At the DFT-r2SCAN level, AgB3O5 (space group Pna21) shows a mean atoms-in-molecules (AIM) basin volume for Ag of 18.1 Å3, a mean atoms-in-molecules (AIM) basin volume for B of 1.4 Å3 and a mean atoms-in-molecules (AIM) basin volume for O of 14.0 Å3.

At the DFT-r2SCAN level, Mn2Co2Ni2InGa (space group P-4m2) shows a reflectance (λ = 450 nm) of 41 %, a reflectance (λ = 550 nm) of 53 %, a reflectance (λ = 633 nm) of 56 % and a reflectance (λ = 650 nm) of 56 %.

At the DFT-HSE06 level, Pb2CdSnSe4 (space group R3m) (-1.6% uniaxial strain parallel to [0001]) shows a lowest optical-branch frequency at the BZ center (negative for an imaginary mode) of 30.60 cm-1.

According to DFT-r2SCAN, LaY3Sc4O12 (space group Pm) has a phonon free energy Fph(50 K) of 62 meV per atom, a phonon free energy Fph(100 K) of 60 meV per atom, a phonon free energy Fph(200 K) of 51 meV per atom, a phonon free energy Fph(298 K) of 35 meV per atom, a phonon free energy Fph(600 K) of -53 meV per atom and a phonon free energy Fph(1000 K) of -226 meV per atom.

At the DFT-r2SCAN level, SrGa2As2 (space group P2/m) shows an average QTAIM charge of Sr of 1.43 e, an average QTAIM charge of Ga of 0.50 e and an average QTAIM charge of As of -1.22 e.

At the r2SCAN+rVV10 level, cubic ZrO2(111) with a rhombohedral PdCoO2(0001) overlayer shows a shortest interfacial contact distance of 2.02 angstrom and an interface dipole Δ of 0.01 eV.

According to r2SCAN+U shifted to the HSE06 gap, Li2WF6 (space group P42/mnm) has a theoretical absorption edge offset above Eg of 3.89 eV, a direct absorption onset at α = 10 μm⁻¹ of 6.02 eV, a direct optical absorption coefficient α at λ = 589 nm of 0.00 per μm and a photovoltaic efficiency limit of a 0.5 μm film from direct optical transitions of 1.2 %.

At the DFT-r2SCAN level, PdPt2Sn4 (space group R-3m) shows a resistivity ρa at T = 300 K of 9.1 μΩ-cm and a c-axis resistivity at 300 K of 25 μΩ-cm.

According to DFT-r2SCAN, amorphous La56Nb44 oxide (remark: a learned potential made the glass) has a static dielectric constant of 21.955.

According to DFT-r2SCAN, Co2ZnC (space group R-3m) has a reflectance (λ = 450 nm) of 45 %, a reflectance (λ = 550 nm) of 47 %, a reflectance (λ = 633 nm) of 50 % and a reflectance (λ = 650 nm) of 49 %.

At the HSE06, as a correction to r2SCAN+rVV10 level, the (110) surface of ordered CuAlTe1.5S0.5 (space group C2) (remark: from the mean of two faces 0.4 eV apart) shows a surface IP (HSE06) of 5.59 eV and a depth of the HSE06 conduction band minimum below the vacuum level of 3.54 eV.

At the r2SCAN with spin–orbit coupling level, K2MnTiS4 (space group Fddd) shows a MCA constant of 0.0057 MJ/m³ and a MCA energy of 0.0075 meV per magnetic atom.

At the r2SCAN+rVV10 level, CaYAuTe2Se (space group Cmcm) shows an average QTAIM charge of Ca of 1.50 e, an average QTAIM charge of Y of 1.89 e, an average QTAIM charge of Au of -0.38 e, an average QTAIM charge of Te of -0.99 e and an average QTAIM charge of Se of -1.03 e.

At the DFT-r2SCAN level, HfNb5Mo4 (space group P4/mmm) shows an average QTAIM charge of Hf of 0.60 e, an average QTAIM charge of Nb of 0.36 e and an average QTAIM charge of Mo of -0.60 e.

At the r2SCAN with HSE06 band edges level, Ir on an InAlAs2(001) substrate (remark: this method failed a lab check: a barrier's change between two contacts on one III–V crystal; this method failed a lab check: a barrier's change between two nitrides or other such compounds on Si or Ge) shows an n-SBH of 0.34 eV and a p-SBH of 1.02 eV.

At the r2SCAN, against HSE06's band edges level, As on Se's site in MgBe3Se4 (space group P-4m2) shows an EC − ED of 3.18 eV, an acceptor transition level of the dopant relative to the valence-band maximum of 1.51 eV and a min(ET − EV, EC − ET) for the deepest defect level of 1.51 eV.

According to DFT-r2SCAN, HfZr2Co (space group Pnma) has an absorption cross section per unit volume of a small sphere in water from 400 to 700 nm of 13 μm²/μm³ and an absorption cross section per unit volume of a small sphere in water from 700 to 1350 nm of 4.1 μm²/μm³.

At the revPBE+D3 level, ulexite (NaCaB5O6(OH)6·5H2O) shows a cell parameter a of 6.640 angstrom, a b of 8.769 angstrom, a lattice parameter c of 12.821 angstrom, a unit cell angle ∠(b, c) of 105.06 degrees, a beta of 90.46 degrees and a γ of 108.67 degrees.

According to r2SCAN+rVV10, orthorhombic SrHfO3(010) with a cubic Ge(110) overlayer, fit 4 has an interface separation energy of 0.899 J/m^2, a shortest interfacial contact distance of 1.92 angstrom and an interface dipole Δ of 1.50 eV.

According to DFT-r2SCAN, AgMgZnF6 (space group C2/c) (300 K) has a phonon thermal conductivity in the a direction inside one 100 nm grain of 3.3 W/m·K, a b-axis lattice thermal conductivity of a single 100 nm grain of 2.5 W/m·K and an intragrain lattice thermal conductivity along c for a grain size of 100 nm of 2.1 W/m·K.

At the r2SCAN+U level, the (001) surface of Mg2NiTa2O8 (space group C2/c) (terminated by half a plane of O, with O, half a plane of O and O beneath) shows a specific surface energy of 1.4 J/m^2.

According to r2SCAN+rVV10, C14H24Br3CoN4 (space group P-1) has a theoretical smallest valence-to-conduction band separation at the same k-point of 1.83 eV.

According to DFT-r2SCAN, BaCu5As3 (space group Cmcm) has a net magnetization of 0.0 μB per atom.

According to r2SCAN with spin–orbit coupling, electrons in AgCuZnGeTe4 (space group I-4) (remark: The undoped crystal's own electrons and holes change the coefficient by 10 μV/K or more up to 10²⁰ per cm³ at 300 K, up to 10²⁰ at 600 K and up to 10²⁰ at 900 K, and the second set's often at heavier doping and lower temperature too. Those values hang on the overlap, and on giving electrons and holes the same relaxation time. r2SCAN can close a real gap. HSE06 gives these bands a gap of 0.19 eV) has a Seebeck coefficient S at T = 600 K and doping concentration 1e+18 cm⁻³ of -12 μV/K, a Seebeck coefficient S at T = 600 K and doping concentration 1e+19 cm⁻³ of -15 μV/K, a Seebeck coefficient S at T = 600 K and doping concentration 1e+20 cm⁻³ of -45 μV/K and a Seebeck coefficient S at T = 600 K and doping concentration 1e+21 cm⁻³ of -53 μV/K.

At the HSE06 with spin–orbit coupling level, hole carriers in Ba2Ti3O8 (space group C2/m) shows a largest ratio of power factor to scattering time at 300 K of 15 ×10¹⁰ W/(m K² s), a largest ratio of power factor to scattering time at 600 K of 30 ×10¹⁰ W/(m K² s) and a largest ratio of power factor to scattering time at 900 K of 36 ×10¹⁰ W/(m K² s).

At the DFT-PBEsol level, Sc5S7 (space group C2/m) shows an E_f of -2.0 eV per atom.

At the HSE06 with spin–orbit coupling level, n-type conduction in Zn3BeSe4 (space group P-43m) shows a Seebeck coefficient S at T = 600 K and doping concentration 1e+18 cm⁻³ of -353 μV/K, a Seebeck coefficient S at T = 600 K and doping concentration 1e+19 cm⁻³ of -169 μV/K and a Seebeck coefficient S at T = 600 K and doping concentration 1e+20 cm⁻³ of -51 μV/K.

According to HSE06 with spin–orbit coupling, holes in Bi2Cu2O2TeS (space group P4mm) has a Seebeck coefficient S at T = 300 K and doping concentration 1e+18 cm⁻³ of 564 μV/K, a Seebeck coefficient S at T = 300 K and doping concentration 1e+19 cm⁻³ of 389 μV/K, a Seebeck coefficient S at T = 300 K and doping concentration 1e+20 cm⁻³ of 195 μV/K and a Seebeck coefficient S at T = 300 K and doping concentration 1e+21 cm⁻³ of 50 μV/K.

At the DFT-r2SCAN level, Sr(BrO3)2·H2O (space group C2/c) shows an E_hull of 89 meV per atom, an E_coh of 3.23 eV per atom and a volumetric mass density of 3.80 g cm⁻³. In the lab, it shows a density of 3.773 g/cm³.

At the DFT-HSE06 level, C vacancy in C14H8Cu2N6O (space group C2/c) (site 8f at 0.05 0.29 0.44) (remark: further charges may be stable) shows a transition level ε(0/-) measured from the VBM of 0.49 eV and a transition level ε(0/-) measured down from the CBM of 1.36 eV.

According to DFT-r2SCAN, MnFeSi2 (space group P4/mmm) has an elastic shear modulus of 118 GPa, a Young modulus of 306 GPa, a Poisson ratio of 0.30, a volumetric mass density of 6.67 g cm⁻³, a B of 251 GPa and a universal anisotropy index A^U of 0.03.

At the r2SCAN+rVV10 with HSE06 band edges level, tellurium on the aluminum site (Te_Al) in chalcopyrite LiAlTe2 (in the growth regime where the defect forms most readily) shows a formation energy at the VBM for charge state -3 of 8.23 eV.